DFT results

Experimentally, SiO2 (amorphous) has a mean surface energy of 0.26 J/m² (siloxane (Si-O-Si) surface). Calculations on the silicon(IV) oxide(001) surface (P2₁/c) (12.3 Å film) with r²SCAN+D3(BJ)-ATM yield a surface energy of 0.78 J/m².

With DFT-r2SCAN, we obtain for the BaMg₂P₂(011̄2) surface (P3̄m1) a surface energy of 0.72 J/m².

With DFT-r2SCAN, we obtain for the Co₄MnTh(112̄0) surface (P6̄m2) a surface energy of 1.95 J/m².

With HSEsol, we obtain for the (101) surface of BaMn2Bi2 (I4/mmm) (8.6 Å film) (remark: not the ground state; doubtful: it includes the strain energy of another functional's geometry) a surface energy of 0.67 J/m².

Calculations on the (10-2) surface of (C3AsN3BrF7)(C3AsN3F8)3 (P1) with r²SCAN+rVV10 yield a surface energy of 0.11 J/m².

Calculations on the (110) surface of luzonite Ga3AlAs4 (P-43m) with DFT-r2SCAN yield a surface energy of 0.75 J/m².

With DFT-r2SCAN, we obtain for the kagome iron monostannide(202̄1) surface (P6/mmm) a surface energy of 1.11 J/m².

With DFT-r2SCAN, we obtain for the Ba₂O₈Sn₃(311̄) surface (C2/m) a surface energy of 0.73 J/m².